compound & space group & case & method & MLFF-predicted energy of ordering for MLFF-relaxed structures not relaxed in DFT [meV/atom] \\
\hline
Mg2IrCu3 & R-3m & pair: Cu Ir & a learned potential, in random cells that it relaxed and DFT didn't & 30 \\
V6NiGe & Pm-3, no. 200 & pair: Ge Ni & a learned potential, in random cells that it relaxed and DFT didn't & -9 \\
Ta4CoAs & I422 & pair: As Co & a learned potential, in random cells that it relaxed and DFT didn't & 33 \\